WC-type HfS (P-6m2) was studied in r²SCAN, where its volume of the conventional unit cell (2 atoms) equals 34.04 Å³ and its volume per atom equals 17.02 Å³.